DFT results

formula, space group, method, remark, result
Ba3In2Bi2Sb2, Cm, r2SCAN, -, unit-cell volume (18 atoms) 686.8 Å³
cubic RuCu2, Fm-3m, PBE, -, unit-cell volume 189.8 Å³; number of formula units Z 4
monoclinic K4InI3Br2, C2/m, r2SCAN+D4, -, unit-cell volume (20 atoms) 816.9 Å³
monoclinic Ta4MoSe10, Cm, r2SCAN+D3(BJ), -, unit-cell volume 651.9 Å³; number of formula units Z 2; volume per atom 21.73 Å³
B2 ScAg, Pm-3m, PBEsol, -, unit-cell volume (2 atoms) 38.70 Å³
hexagonal In2SbBr, P-6m2, rev-vdW-DF2, -, unit-cell volume (8 atoms) 325.2 Å³; volume per atom 40.65 Å³
monoclinic RaAl2Br8, P2/c, r2SCAN+rVV10, -, unit-cell volume (Z = 2) 787.2 Å³
cubic MgZr3C, Pm-3m, MS-PBEl, -, unit-cell volume (5 atoms) 97.33 Å³; volume per atom 19.47 Å³
Mo2GeSi3, Cm, MACE-MPA-0 (machine-learned potential), -, unit-cell volume 167.8 Å³; number of formula units Z 2
V5Ag, P2/m, r2SCAN+SOC, -, unit-cell volume 83.17 Å³; number of atoms in the cell 6
tetragonal BaAu2Se2, I4/mmm, PET-OMat-S (machine-learned potential), -, unit-cell volume 251.3 Å³; number of atoms in the cell 10
Hf6AlN, R-3, r2SCAN, -, unit-cell volume (hexagonal axes) 455.7 Å³; number of atoms in the cell 24
trigonal Sn2AgAu3In2Bi2, P3m1, r2SCAN+D3(BJ)-ATM, -, unit-cell volume 279.1 Å³; number of formula units Z 1
rhombohedral LiFePb2O6, R3, r2SCAN+rVV10, -, unit-cell volume (hexagonal axes) 335.7 Å³; number of formula units Z 3
cubic PdFe, Pm-3m, r2SCAN, not the ground state, unit-cell volume (Z = 1) 28.08 Å³
tetragonal Ag2ZnPbTe4, I-4, SevenNet-l3i5 (machine-learned potential), -, unit-cell volume 549.4 Å³; number of atoms in the cell 16; volume per atom 34.34 Å³